First-principles data

The 119Sn Mössbauer parameters of Ru₂SnP (Pmmn, #59) was studied in r2SCAN meta-GGA, where its δ(Sn) relative to CaSnO₃ or SnO₂ equals 1.77 mm/s, its quadrupole splitting (QS) at the Sn site equals 1.38 mm/s, its Sn-site V_zz equals -16.7 ×10²¹ V/m² and its η of the EFG at Sn equals 0.12. Within r2SCAN meta-GGA, the 119Sn Mössbauer spectrum of LaAu4Sn12 (Im-3) is found to have a δ(Sn) relative to CaSnO₃ or SnO₂ of 2.19 mm/s, a quadrupole splitting (QS) at the Sn site of 0.52 mm/s, a Sn-site V_zz of -5.70 ×10²¹ V/m² and a η of the EFG at Sn of 0.77. The 119Sn Mössbauer parameters of Pd₆Pt₂Sn (C2/m, #12) was studied in r2SCAN meta-GGA, where its δ(Sn) relative to CaSnO₃ or SnO₂ equals 1.30 mm/s, its quadrupole splitting (QS) at the Sn site equals 0.12 mm/s, its Sn-site V_zz equals -1.36 ×10²¹ V/m² and its η of the EFG at Sn equals 0.72. The 119Sn Mössbauer parameters of SnVF₄ (C2/c, #15) was studied in r2SCAN meta-GGA, where its δ(Sn) relative to CaSnO₃ or SnO₂ equals 4.30 mm/s, its quadrupole splitting (QS) at the Sn site equals -0.57 mm/s, its Sn-site V_zz equals 6.68 ×10²¹ V/m² and its η of the EFG at Sn equals 0.48.